According to r²SCAN+rVV10, Ca5YTe6 (C2/m) has a real part of the dielectric function at 633 nm of 5.5 and an imaginary part of the relative permittivity at 633 nm of 0.35.
At the r²SCAN level, NdNi2Al3 (P6/mmm) shows a real part of the dielectric function at 633 nm of 3.9 and an imaginary part of the relative permittivity at 633 nm of 15.
At the r²SCAN level, tetragonal La$_4$ScGa$_5$ (P4/mmm) shows a real part of the dielectric function at 633 nm of -3.4 and an imaginary part of the relative permittivity at 633 nm of 26.
According to r²SCAN, tetragonal Pd$_6$SnBi$_2$ (I4mm) has a real part of the dielectric function at 633 nm of -11 and an imaginary part of the relative permittivity at 633 nm of 22.